Computed values

Task: estimate the r2SCAN result for In2AlAsSb2 (space group I-4m2) (biaxial ε∥ = +1.5%, (001) plane).
Answer: cell volume per atom 31.4 Å3/atom

Q: What does r2SCAN give for Ba2MgC6O6N6 (space group R-3)?
A: The highest LO frequency of the IR-active modes is 1589 cm-1.